First-principles data

formula; symmetry; case; functional; computed bandgap [eV]
C6H2N6O2; P21/c, monoclinic; -; HSE06 hybrid DFT; 3.98
ScCuSi; P-62m; on the lattice of ScRuSi; r2SCAN meta-GGA; 0.00
CuAuGeSe3; P4/nmm, tetragonal; -; r2SCAN+rVV10; 0.00
magnesium dicarbide; P42/mnm, tetragonal; -; TASK; 3.16
LaIr3Si2; Imma, orthorhombic; -; r2SCAN meta-GGA; 0.00
LiAgSn2F10·2H2O; P1; -; r2SCAN meta-GGA; 2.78
AgPbAlTe3; Cm; on the lattice of AgCdAlTe3; PBEsol+U; 0.44
TaVGe; Pnma, orthorhombic; -; HISS; 0.00
Ta5Nb4; Fmmm, orthorhombic; ε = -2.25% along [010], all other strain components zero; r2SCAN+SOC; 0.00
Ag4TiTe4; I-42m, tetragonal; ε_biax = -4.5% in the (110) plane; HSE06 hybrid DFT; 1.49
Ca4La4IrRu; I4/mmm, tetragonal; -; HSE06 hybrid DFT; 0.00
GeP4; P21/c; -; HSE06 hybrid DFT; 0.00
WTeS; F-43m, cubic; -; HSE06 hybrid DFT; 0.00
Hf2Co2In; P4/mbm, tetragonal; -; r2SCAN meta-GGA; 0.00
C18H20; P21/c, monoclinic; -; HSE06 hybrid DFT; 5.29
CuICl2; P-1, triclinic; -; r2SCAN+rVV10; 0.00
ordered AlP0.5As0.5; I-42d, tetragonal; -; DFT-LDA; 1.38
C4H8CuN2O4; P21/c, monoclinic; pressure: 6 GPa; MN15; 5.42
V3OF11; P1, triclinic; -; HSE06 hybrid DFT; 2.95
Ag2AuGaF6; C2/m; -; HSE12s; 2.87
YNiGa; P63/mmc; -; HSE06 hybrid DFT; 0.00
In2B2PAs3; Cm, monoclinic; -; HSE06 hybrid DFT; 0.45
MgMn2(BO3)2; R3; -; HSE06 hybrid DFT; 4.46
iron dicarbide; Immm, orthorhombic; -; AM05; 0.00